[r²SCAN+rVV10] I41md TaAs(001) on Pm-3n V3Si(100): shortest distance across = 2.56 Å
[r²SCAN with HSE06 band edges] CeSiO4 (I41/amd), Nb on Ce's site (remark: further charges may be stable): zero phonon line (hole capture at charge 0) = 2.48 eV, relaxation energy (hole capture at charge 0) = 0.51 eV, mean phonon energy (hole capture at charge 0) = 75 meV, lower bound on the Huang Rhys factor (hole capture at charge 0) = 6.8, classical barrier to nonradiative capture (hole capture at charge 0) = 1.88 eV, emission peak if radiative (hole capture at charge 0) = 1.96 eV
[r²SCAN] Ba3InO5 (I4/mcm): density = 6.135 g/cm³, mean distance to the nearest neighbour = 2.341 Å, lattice constant a = 7.256 Å, lattice constant c = 12.48 Å, mean distance from In to its 4 nearest neighbours = 2.043 Å
[r²SCAN with HSE06 band edges] Zn2GeSiN4 (I-4), Ge vacancy (remark: further charges may be stable): unpaired electrons (charge +4) = 0.00, unpaired electrons (charge +3) = 1, unpaired electrons (charge +2) = 0.00, unpaired electrons (charge 0) = 4